First-principles data

Compound, Symmetry, Functional, Remark, Result, measured
NH4AlCl4, I41/a, r2SCAN+rVV10, -, E_above_hull 0.0 meV atom⁻¹; cohesive energy of the solid 3.51 eV/atom; D_calc 1.80 g/cm3, -
Na3InCr2O6, C2/m, r2SCAN+U, -, E_above_hull 32 meV atom⁻¹; D_calc 4.85 g/cm3, -
NaSr2ReO6, P2_1/c, DFT-r2SCAN, -, E_above_hull 0.0 meV atom⁻¹; cohesive energy of the solid 5.45 eV/atom; D_calc 5.92 g/cm3; SOC-corrected formation energy -2.520 eV/atom, -
SrCa2Se3, Immm, r2SCAN+rVV10, -, E_above_hull 15 meV atom⁻¹; cohesive energy of the solid 4.75 eV/atom; D_calc 4.10 g/cm3, -
C8H12F6N3P, P-1, r2SCAN+rVV10, -, E_above_hull 169 meV atom⁻¹; cohesive energy of the solid 4.53 eV/atom; D_calc 1.76 g/cm3, -
Na3Tl3CoF8, R-3m, r2SCAN+U, -, E_above_hull 55 meV atom⁻¹; D_calc 5.95 g/cm3; SOC-corrected formation energy -2.336 eV/atom, -
MgVP2O7, P-1, r2SCAN+U, -, E_above_hull 18 meV atom⁻¹; D_calc 3.44 g/cm3, -
KSrInCl6, P-31c, r2SCAN+rVV10, -, E_above_hull 38 meV atom⁻¹; cohesive energy of the solid 3.61 eV/atom; D_calc 2.74 g/cm3, -
TlMo2O2Cl7, Pmmn, r2SCAN+U+rVV10, -, E_above_hull 34 meV atom⁻¹; D_calc 3.89 g/cm3; SOC-corrected formation energy -1.242 eV/atom, -
LaGeTeO6, P312, DFT-r2SCAN, -, E_above_hull 137 meV atom⁻¹; cohesive energy of the solid 5.03 eV/atom; D_calc 5.85 g/cm3; SOC-corrected formation energy -2.011 eV/atom, -
Rb3Ba2NpSe6, C2/m, r2SCAN+rVV10, -, E_above_hull 31 meV atom⁻¹; cohesive energy of the solid 4.09 eV/atom; D_calc 4.89 g/cm3; SOC-corrected formation energy -1.762 eV/atom, -
K2UZrO6, Fm-3m, DFT-r2SCAN, -, E_above_hull 0.0 meV atom⁻¹; cohesive energy of the solid 6.11 eV/atom; D_calc 5.68 g/cm3; SOC-corrected formation energy -3.151 eV/atom, -
CoSc7Cl12, R-3, DFT-r2SCAN, -, E_above_hull 0.0 meV atom⁻¹; cohesive energy of the solid 4.50 eV/atom; D_calc 2.84 g/cm3, -
Sn3(P2O7)2, P-1, r2SCAN+rVV10, -, E_above_hull 47 meV atom⁻¹; cohesive energy of the solid 5.21 eV/atom; D_calc 3.68 g/cm3; SOC-corrected formation energy -2.132 eV/atom, -
BaSrFe4O8, Cmc21, r2SCAN+U, -, E_above_hull 13 meV atom⁻¹; D_calc 4.61 g/cm3, -
TbSeBr, Pmmn, r2SCAN+rVV10, 4f levels left out, E_above_hull 8 meV atom⁻¹; D_calc 5.72 g/cm3, -
Pu2TiF8, C2/m, r2SCAN+U, -, E_above_hull 95 meV atom⁻¹; D_calc 6.83 g/cm3; SOC-corrected formation energy -3.853 eV/atom, -
TmAcNpO6, P-31c, DFT-r2SCAN, 4f levels left out, E_above_hull 0.0 meV atom⁻¹; D_calc 8.22 g/cm3; M_tot (excl. 4f) 1 μB per formula unit, -
LiZnVF6, P321, r2SCAN+U, -, E_above_hull 0.0 meV atom⁻¹; D_calc 4.10 g/cm3, -
RbNaNpBr6, P-31c, r2SCAN+U, -, E_above_hull 6 meV atom⁻¹; D_calc 3.83 g/cm3, -
BaGa2As2, P2/m, r2SCAN+rVV10, -, E_above_hull 24 meV atom⁻¹; cohesive energy of the solid 3.67 eV/atom; D_calc 5.53 g/cm3, "BaGa2As2 (phase not stated): density = 5.53 g/cm³ (200 K, calculated from X-ray cell)"
Tl2HgNpCl8, P2/m, r2SCAN+U, -, E_above_hull 29 meV atom⁻¹; D_calc 4.62 g/cm3, -
AcAg3F8, Cm, DFT-r2SCAN, -, E_above_hull 88 meV atom⁻¹; cohesive energy of the solid 3.89 eV/atom; D_calc 5.77 g/cm3; SOC-corrected formation energy -2.297 eV/atom, -
GdYO2Br2, P4mm, r2SCAN+rVV10, -, E_above_hull 1 meV atom⁻¹; cohesive energy of the solid 6.12 eV/atom; D_calc 5.99 g/cm3, -
ZnBeS2, Pna2_1, DFT-r2SCAN, -, E_above_hull 14 meV atom⁻¹; cohesive energy of the solid 3.88 eV/atom; D_calc 3.42 g/cm3, -
AgPbMgCl5, C2/c, r2SCAN+rVV10, -, E_above_hull 95 meV atom⁻¹; cohesive energy of the solid 3.29 eV/atom; D_calc 4.14 g/cm3; SOC-corrected formation energy -1.418 eV/atom, -
Ag6SeSCl2, P1, DFT-r2SCAN, -, E_above_hull 20 meV atom⁻¹; cohesive energy of the solid 2.85 eV/atom; D_calc 6.39 g/cm3, -
RbGaAl2Cl8, R-3, r2SCAN+rVV10, -, E_above_hull 24 meV atom⁻¹; cohesive energy of the solid 3.63 eV/atom; D_calc 2.45 g/cm3, -
uranophane (CaU2Si2O10(OH)2·5H2O), P2_1, DFT-r2SCAN, -, E_above_hull 0.0 meV atom⁻¹; cohesive energy of the solid 4.98 eV/atom; D_calc 3.87 g/cm3; SOC-corrected formation energy -2.091 eV/atom, "density = 3.85 g/cm³ (uranophane, calculated from X-ray cell)"
Ba2Cu2SeSF2, P4mm, DFT-r2SCAN, -, E_above_hull 3 meV atom⁻¹; cohesive energy of the solid 4.65 eV/atom; D_calc 5.80 g/cm3, -
MgScInBr6, P312, r2SCAN+rVV10, -, E_above_hull 32 meV atom⁻¹; cohesive energy of the solid 3.52 eV/atom; D_calc 3.86 g/cm3, -
ScGaCr2O6, R3, r2SCAN+U, -, E_above_hull 38 meV atom⁻¹; D_calc 5.14 g/cm3, -